First-principles data

Compound  Symmetry  Method  Result
Mn2Pd3 (131) surface  Cmcm  DFT-r2SCAN  E_vac − EF 4.36 eV
YIrIn  P-62m  DFT-r2SCAN  EFG tensor eigenvalue Vzz for Y -2.57 ×10²¹ V/m²; ηQ(Y) 0.33; EFG tensor eigenvalue Vzz for In 3.23 ×10²¹ V/m²; ηQ(In) 0.95; absolute value of eQV_zz/h at the indium nucleus 60.3 MHz; highest In NQR frequency 9.27 MHz